Within r2SCAN, orthorhombic thallium(I) metavanadate (TlVO3) (space group Pbcm, no. 57) is found to have a heat capacity at constant volume (50 K) of 39.5 J/(mol K), a heat capacity at constant volume (100 K) of 61.0 J/(mol K), a heat capacity at constant volume (200 K) of 84.0 J/(mol K), a heat capacity at constant volume (298 K) of 97.0 J/(mol K), a heat capacity at constant volume (600 K) of 114.5 J/(mol K) and a heat capacity at constant volume (1000 K) of 120.5 J/(mol K).
Within PBEsol+DMFT, trigonal RbMoSeO6 (space group P312, no. 149) (uniaxial strain ε = +1% along [11-20]) is found to have a γ of 5.283 mJ/(mol K²).
Within r2SCAN, harmonic, Ta17Zn5 (space group P2/m) is found to have an edge wavenumber ratio ν_high/ν_low for the first gap in the r2SCAN lattice vibration spectrum (1 in the absence of a gap) of 1, a r2SCAN zero-point vibrational energy of 23.4 meV atom⁻¹ and a lattice vibrational entropy (r2SCAN, T = 298 K) of 865 J/(mol K).
Within r2SCAN, rhombohedral calcium hafnium tantalum nitride (Ca4HfTa3N8) (space group R-3m, no. 166) is found to have an E_hull of 10 meV atom⁻¹, a cohesive energy per atom of 6.34 eV/atom, a total density of states (TDOS) at EF of 0.26 per eV per atom, a bare electronic specific heat coefficient γ of 9.8 mJ/(mol K²), a mass density of 8.43 g/cm³ and a ΔEf with SOC of -1.527 eV/atom.
Within r2SCAN, tetragonal RhCu3Al4 intermetallic (space group P4/mmm, no. 123) is found to have an E_hull of 53 meV atom⁻¹, a cohesive energy per atom of 4.38 eV/atom, a total density of states (TDOS) at EF of 0.33 per eV per atom, a bare electronic specific heat coefficient γ of 6.16 mJ/(mol K²) and a mass density of 6.40 g/cm³.
Within r2SCAN, tetragonal Mn2Ir5GeB2 (space group P4/mbm, no. 127) is found to have an E_hull of 0.0 meV atom⁻¹, a cohesive energy per atom of 6.27 eV/atom, a total density of states (TDOS) at EF of 0.16 per eV per atom, a bare electronic specific heat coefficient γ of 3.9 mJ/(mol K²), a mass density of 15.13 g/cm³ and a ΔEf with SOC of -0.409 eV/atom.
Within r2SCAN, L21 Rh2MnAl is found to have a vibrational contribution to the entropy at 50 K of 6.0 J/(mol K), a vibrational contribution to the entropy at 100 K of 28.8 J/(mol K), a vibrational contribution to the entropy at 200 K of 75.6 J/(mol K), a vibrational contribution to the entropy at 298 K of 110.4 J/(mol K), a vibrational contribution to the entropy at 600 K of 176.8 J/(mol K) and a vibrational contribution to the entropy at 1000 K of 227.2 J/(mol K).
Within r2SCAN, monoclinic La5Cu2Ga5 intermetallic (space group C2/m, no. 12) is found to have an E_hull of 78 meV atom⁻¹, a cohesive energy per atom of 3.99 eV/atom, a total density of states (TDOS) at EF of 0.77 per eV per atom, a bare electronic specific heat coefficient γ of 21.7 mJ/(mol K²) and a mass density of 6.46 g/cm³.
V3CP (space group Cmcm) (+1% biaxial strain in the (001) plane) was studied in PBEsol+DMFT, where its γ equals 11.385 mJ/(mol K²).
Within r2SCAN, trigonal Hf2NiCu3Al2 intermetallic (space group P3m1, no. 156) is found to have an E_hull of 17 meV atom⁻¹, a cohesive energy per atom of 4.97 eV/atom, a total density of states (TDOS) at EF of 0.34 per eV per atom, a bare electronic specific heat coefficient γ of 6.40 mJ/(mol K²), a mass density of 9.29 g/cm³ and a ΔEf with SOC of -0.439 eV/atom.
orthorhombic strontium zirconium oxide (Sr2ZrO4) (space group Pbam, no. 55) was studied in r2SCAN, where its vibrational contribution to the entropy at 50 K equals 9.8 J/(mol K), its vibrational contribution to the entropy at 100 K equals 39.2 J/(mol K), its vibrational contribution to the entropy at 200 K equals 103.6 J/(mol K), its vibrational contribution to the entropy at 298 K equals 156.8 J/(mol K), its vibrational contribution to the entropy at 600 K equals 267.4 J/(mol K) and its vibrational contribution to the entropy at 1000 K equals 353.5 J/(mol K).
Within PBEsol+DMFT, monoclinic Ti6C3O2 (space group C2/m, no. 12) is found to have a γ of 10.19 mJ/(mol K²).
Within r2SCAN, orthorhombic ScHf intermetallic (space group Pmmn, no. 59) is found to have an E_hull of 23 meV atom⁻¹, a cohesive energy per atom of 5.18 eV/atom, a total density of states (TDOS) at EF of 1.36 per eV per atom, a bare electronic specific heat coefficient γ of 6.42 mJ/(mol K²), a mass density of 7.98 g/cm³ and a ΔEf with SOC of 0.016 eV/atom.
monoclinic Y2Mg2Co intermetallic (space group C2/c, no. 15) was studied in r2SCAN, where its E_hull equals 111 meV atom⁻¹, its cohesive energy per atom equals 3.29 eV/atom, its total density of states (TDOS) at EF equals 0.65 per eV per atom, its bare electronic specific heat coefficient γ equals 7.70 mJ/(mol K²) and its mass density equals 3.92 g/cm³.
Within r2SCAN+rVV10, Eu2Cl5 (space group C2/c) is found to have an E_hull of 0.0 meV atom⁻¹, a cohesive energy per atom of 4.33 eV/atom, a total density of states (TDOS) at EF of 1.48 per eV per atom, a bare electronic specific heat coefficient γ of 24.36 mJ/(mol K²) and a mass density of 4.57 g/cm³.
Within r2SCAN, BaCu2Si2O7 (space group Pnma) is found to have a vibrational contribution to the entropy at 50 K of 19 J/(mol K), a vibrational contribution to the entropy at 100 K of 64 J/(mol K), a vibrational contribution to the entropy at 200 K of 152 J/(mol K), a vibrational contribution to the entropy at 298 K of 228 J/(mol K), a vibrational contribution to the entropy at 600 K of 396 J/(mol K) and a vibrational contribution to the entropy at 1000 K of 538 J/(mol K).